formula & space group & method & log moment slope with log volume & hydrostatic bulk modulus [GPa] \\
\hline
CeAuCd & P-62m & r2SCAN meta-GGA & 0.83 & 72.7 \\
Sr2TiNbO6 & C2/m & r²SCAN+U & 8.20 & 179 \\
SrF3 & Cmcm & r2SCAN meta-GGA & 0.11 & 61.0 \\
FeRh4Zn3 & Pmmm & r2SCAN meta-GGA & 0.54 & 199 \\
Ce2SiO4Se & Pbcm & r²SCAN+U & 0.06 & 105 \\
Mn3O8Ta2 & I41/a & r²SCAN+U & 0.08 & 136 \\
CoNb4Ru5 & C2/m & r2SCAN meta-GGA & 1.31 & 242 \\
AlB2Co5Zr2 & P4/mbm & r2SCAN meta-GGA & 2.92 & 203 \\